Simulation summary

With r2SCAN+rVV10, we obtain for C6H7AgN2O2S (P21/c) an electrons per atom (filled shells, Ag 4d) of 9.8, a band centre from the valence band top (filled shells, Ag 4d) of -2.41 eV, an electrons per atom (filled shells, C 2p) of 2.9, a band centre from the valence band top (filled shells, C 2p) of -5.46 eV, an electrons per atom (filled shells, O 2p) of 4.8 and a band centre from the valence band top (filled shells, O 2p) of -3.73 eV.

With r2SCAN, we obtain for Y8GaGe5 (I-4) an electrons per atom (filled shells, Y 4d) of 1.9, a band centre from the Fermi level (filled shells, Y 4d) of -1.76 eV, an electrons per atom (filled shells, Ga 4s) of 1.2, a band centre from the Fermi level (filled shells, Ga 4s) of -5.85 eV, an electrons per atom (filled shells, Ga 4p) of 2.5 and a band centre from the Fermi level (filled shells, Ga 4p) of -1.01 eV.

With r2SCAN+rVV10, we obtain for Ba1 Pd1 Te1 (P6_3/mmc) an electrons per atom (filled shells, Te 5p) of 5.0 and a band centre from the valence band top (filled shells, Te 5p) of -3.83 eV.

With r2SCAN, we obtain for Na3AsSO3·7H2O (P2_1) an electrons per atom (filled shells, O 2p) of 5.0, a band centre from the valence band top (filled shells, O 2p) of -3.41 eV, an electrons per atom (filled shells, S 3p) of 4.8 and a band centre from the valence band top (filled shells, S 3p) of -0.70 eV.

Calculations on Au5 Ca6 In1 (Cmmm) with r2SCAN yield an electrons per atom (filled shells, Au 5d) of 9.8, a band centre from the Fermi level (filled shells, Au 5d) of -4.59 eV, an electrons per atom (filled shells, In 5s) of 1.6, a band centre from the Fermi level (filled shells, In 5s) of -5.33 eV, an electrons per atom (filled shells, In 5p) of 3.3 and a band centre from the Fermi level (filled shells, In 5p) of -1.46 eV.

With r2SCAN, we obtain for Na3 O8 Sn1 Tl3 (R-3m) an electrons per atom (filled shells, Tl 6s) of 0.8, a band centre from the valence band top (filled shells, Tl 6s) of -4.93 eV, an electrons per atom (filled shells, Tl 6p) of 0.7, a band centre from the valence band top (filled shells, Tl 6p) of -2.55 eV, an electrons per atom (filled shells, Sn 5s) of 0.7 and a band centre from the valence band top (filled shells, Sn 5s) of -5.51 eV.

Calculations on Cu1 In1 Zr1 (F-43m) with r2SCAN yield an electrons per atom (filled shells, In 5p) of 2.6 and a band centre from the Fermi level (filled shells, In 5p) of -2.02 eV.

With r2SCAN, we obtain for Al4 La4 O15 Sr1 Ti1 (Pmma) an electrons per atom (filled shells, Ti 3d) of 2.0, a band centre from the valence band top (filled shells, Ti 3d) of -3.64 eV, an electrons per atom (filled shells, O 2p) of 5.0 and a band centre from the valence band top (filled shells, O 2p) of -2.27 eV.

Calculations on Co1 O6 Ta1 W1 (P4_2nm) with r2SCAN+U yield an electrons per atom (filled shells, O 2p) of 5.0 and a band centre from the valence band top (filled shells, O 2p) of -4.24 eV.

Calculations on Ba1 Bi2 O1 Sr3 (I4mm) with r2SCAN+rVV10 yield an electrons per atom (filled shells, O 2p) of 5.4 and a band centre from the valence band top (filled shells, O 2p) of -3.18 eV.

With r2SCAN, we obtain for Ca2CuAs2 (C2/m) an electrons per atom (filled shells, Cu 3d) of 9.8, a band centre from the Fermi level (filled shells, Cu 3d) of -3.86 eV, an electrons per atom (filled shells, As 4s) of 1.7, a band centre from the Fermi level (filled shells, As 4s) of -11.32 eV, an electrons per atom (filled shells, As 4p) of 4.6 and a band centre from the Fermi level (filled shells, As 4p) of -3.20 eV.

With r2SCAN+rVV10, we obtain for Cs2PbCe2Se6 (C2/m) an electrons per atom (filled shells, Cs 5p) of 6.0, a band centre from the valence band top (filled shells, Cs 5p) of -8.03 eV, an electrons per atom (filled shells, Pb 6s) of 1.9, a band centre from the valence band top (filled shells, Pb 6s) of -6.41 eV, an electrons per atom (filled shells, Pb 6p) of 1.6 and an electrons per atom (filled shells, Ce 5d) of 2.1.

Calculations on Fe1 O12 Ti1 V4 (C2) with r2SCAN+U yield an electrons per atom (filled shells, O 2p) of 4.8 and a band centre from the valence band top (filled shells, O 2p) of -4.06 eV.

With r2SCAN, we obtain for Er1 Mo4 O16 Rb5 (P2/c) an electrons per atom (filled shells, Rb 4p) of 6.0, a band centre from the valence band top (filled shells, Rb 4p) of -8.19 eV, an electrons per atom (filled shells, Er 5d) of 1.1, a band centre from the valence band top (filled shells, Er 5d) of -2.60 eV, an electrons per atom (filled shells, Mo 4d) of 3.4 and a band centre from the valence band top (filled shells, Mo 4d) of -3.25 eV.

Calculations on B1 Ni4 Pd2 Sc2 (P4/mmm) with r2SCAN yield an electrons per atom (filled shells, Sc 3d) of 1.8, a band centre from the Fermi level (filled shells, Sc 3d) of -3.08 eV, an electrons per atom (filled shells, Ni 3d) of 8.9, a band centre from the Fermi level (filled shells, Ni 3d) of -2.37 eV, an electrons per atom (filled shells, Pd 4d) of 9.3 and a band centre from the Fermi level (filled shells, Pd 4d) of -3.78 eV.

With r2SCAN, we obtain for H1 O5 P1 Si1 (C2/c) an electrons per atom (filled shells, H 1s) of 0.3, a band centre from the valence band top (filled shells, H 1s) of -6.63 eV, an electrons per atom (filled shells, Si 3p) of 1.0, a band centre from the valence band top (filled shells, Si 3p) of -6.90 eV, an electrons per atom (filled shells, P 3p) of 1.1 and a band centre from the valence band top (filled shells, P 3p) of -6.04 eV.

With r2SCAN, we obtain for La4Ag3Zn2 (P-3m1) an electrons per atom (filled shells, La 5d) of 2.5, a band centre from the Fermi level (filled shells, La 5d) of -1.65 eV, an electrons per atom (filled shells, La 4f) of 0.2, a band centre from the Fermi level (filled shells, La 4f) of -1.23 eV, an electrons per atom (filled shells, Ag 4d) of 9.7 and a band centre from the Fermi level (filled shells, Ag 4d) of -4.89 eV.

Calculations on Cu6 Ga1 Si1 (Pmm2) with r2SCAN yield an electrons per atom (filled shells, Si 3p) of 3.4 and a band centre from the Fermi level (filled shells, Si 3p) of -4.47 eV.

Calculations on Al1 B2 Fe5 Sc2 (P4/mbm) with r2SCAN yield an electrons per atom (filled shells, Sc 3d) of 2.0, a band centre from the Fermi level (filled shells, Sc 3d) of -2.27 eV, an electrons per atom (filled shells, Fe 3d) of 6.8, a band centre from the Fermi level (filled shells, Fe 3d) of -2.51 eV, an electrons per atom (filled shells, Al 3p) of 2.6 and a band centre from the Fermi level (filled shells, Al 3p) of -3.19 eV.

With r2SCAN, we obtain for AgBiPtS3 (P212121) an electrons per atom (filled shells, Ag 4d) of 9.8, a band centre from the valence band top (filled shells, Ag 4d) of -3.59 eV, an electrons per atom (filled shells, Bi 6s) of 1.9, a band centre from the valence band top (filled shells, Bi 6s) of -10.69 eV, an electrons per atom (filled shells, Bi 6p) of 2.3 and an electrons per atom (filled shells, Pt 5d) of 8.6.

Calculations on K2 O6 Pu1 Rb3 (C2/m) with r2SCAN+U yield an electrons per atom (filled shells, Rb 4p) of 5.9, a band centre from the valence band top (filled shells, Rb 4p) of -9.98 eV, an electrons per atom (filled shells, K 3p) of 6.0, a band centre from the valence band top (filled shells, K 3p) of -11.89 eV, an electrons per atom (filled shells, Pu 6d) of 1.7 and a band centre from the valence band top (filled shells, Pu 6d) of -2.41 eV.

Calculations on Fr2KBr3 (P-3m1) with r2SCAN+rVV10 yield an electrons per atom (filled shells, K 3p) of 6.0, a band centre from the valence band top (filled shells, K 3p) of -11.50 eV, an electrons per atom (filled shells, Br 4p) of 5.8 and a band centre from the valence band top (filled shells, Br 4p) of -0.37 eV.

With r2SCAN+rVV10, we obtain for Au1 I6 Li1 (P-1) an electrons per atom (filled shells, Au 5d) of 9.4, a band centre from the valence band top (filled shells, Au 5d) of -4.07 eV, an electrons per atom (filled shells, I 5p) of 5.2 and a band centre from the valence band top (filled shells, I 5p) of -1.79 eV.

Calculations on B4 Mg1 Ru3 (Cmcm) with r2SCAN yield an electrons per atom (filled shells, Ru 4d) of 7.2, a band centre from the Fermi level (filled shells, Ru 4d) of -3.31 eV, an electrons per atom (filled shells, B 2p) of 2.4 and a band centre from the Fermi level (filled shells, B 2p) of -4.53 eV.